Calculated properties

[rSCAN] D022 TiAl3 [I4/mmm]: volume of the conventional unit cell (Z = 2) = 125.0 Å³
[r2SCAN+rVV10] Be2Ge2AsP3 [C2]: volume of the conventional unit cell = 286.6 Å³, number of atoms in the cell = 16, volume per atom = 17.91 Å³
[r²SCAN] TiSiC2 [P-4m2]: volume of the conventional unit cell = 47.01 Å³, number of formula units Z = 1, volume per atom = 11.75 Å³
[r2SCAN+SOC] LuGeS [P4/nmm]: volume of the conventional unit cell (Z = 2) = 117.8 Å³
[r²SCAN] AlTe [P6_3/mmc]: volume of the conventional unit cell = 261.8 Å³, number of atoms in the cell = 8
[EAM (force field)] Zr2Co2Al [Immm]: volume of the conventional unit cell = 166.4 Å³, number of formula units Z = 2
[r²SCAN] MgSc4Al6O16 [C2]: volume of the conventional unit cell (Z = 2) = 571.9 Å³
[r²SCAN] Ni2Pd5Al [Pbam]: volume of the conventional unit cell (16 atoms) = 220.5 Å³
[r²SCAN] K5ZnAs2Br [P3m1]: volume of the conventional unit cell (9 atoms) = 324.4 Å³
[r²SCAN] Sr2Mo2Ni12Ga3 [R3m]: volume of the conventional unit cell (hexagonal axes) = 786.0 Å³, number of atoms in the cell = 57, volume per atom = 13.79 Å³
[r2SCAN+U+rVV10] LiBaVCl6 [P312]: volume of the conventional unit cell = 236.4 Å³, number of formula units Z = 1
[PBEsol] Zr4N [Cmmm]: volume of the conventional unit cell (10 atoms) = 189.3 Å³
[r²SCAN] MnFe5Al6 [P4/mmm]: volume of the conventional unit cell = 155.4 Å³, number of formula units Z = 1
[LDA] B2PAs [P-4m2]: volume of the conventional unit cell (4 atoms) = 50.04 Å³
[HSE06] Ca2N2F [C2/c]: volume of the conventional unit cell (20 atoms) = 296.7 Å³
[HSE06+D3(BJ)] C12H32N2O9 [C2]: volume of the conventional unit cell = 882.2 Å³, number of atoms in the cell = 110
[r²SCAN] NdOsH5 [Cmcm]: volume of the conventional unit cell = 264.0 Å³, number of formula units Z = 4, volume per atom = 9.430 Å³
[LAK] Sr2Ru4Si2AsP [Amm2]: volume of the conventional unit cell = 378.3 Å³, number of formula units Z = 2
[MACE-MPA-0 (machine-learned potential)] Ti4WCu3 [P4/mmm]: volume of the conventional unit cell (8 atoms) = 119.9 Å³
[r²SCAN] SrCa2CuF8 [P-1]: volume of the conventional unit cell = 166.4 Å³, number of atoms in the cell = 12
[r²SCAN] MnFeGe2 [Imm2]: volume of the conventional unit cell (24 atoms) = 355.0 Å³
[PBE] RbAlO2 [Fd-3m]: volume of the conventional unit cell (32 atoms) = 534.4 Å³
[rev-vdW-DF2] Fe2B2O5 [P-1]: volume of the conventional unit cell (18 atoms) = 173.7 Å³
[rVV10] Ni3Ag [Pm-3m]: volume of the conventional unit cell = 51.14 Å³, number of formula units Z = 1
[r²SCAN] WRuCo [P63/mmc]: volume of the conventional unit cell (Z = 2) = 78.65 Å³
[EAM (force field)] TiTaCu6 [Pmm2] (remark: doubtful: it relaxed to a cell whose proportions differ from the given one's by over 8%): volume of the conventional unit cell = 103.1 Å³, number of formula units Z = 1
[r²SCAN] LaCu9Zn4 [I4/mcm]: volume of the conventional unit cell = 789.6 Å³, number of atoms in the cell = 56
[PBE] hexagonal PtPb: volume of the conventional unit cell (Z = 2) = 92.12 Å³
[r²SCAN] PdAgC2 [P63/mmc]: volume of the conventional unit cell (Z = 2) = 101.5 Å³
[r²SCAN] Zr2WAl [P4/mmm]: volume of the conventional unit cell = 76.66 Å³, number of formula units Z = 1
[PBEsol+D3] Ga4P3As [P-43m]: volume of the conventional unit cell = 166.9 Å³, number of atoms in the cell = 8
[PBEsol] Sr2ZnS3 [Pnma]: volume of the conventional unit cell = 546.5 Å³, number of atoms in the cell = 24, volume per atom = 22.77 Å³